Crystal & Symmetry & Functional & Result \\
\hline
KNaS & #194 & WC & volume of the conventional unit cell 149.7 Å³; number of formula units Z 2 \\
YScSe$_3$ & #62 & r²SCAN & volume of the conventional unit cell (Z = 4) 486.0 Å³; volume per atom 24.30 Å³ \\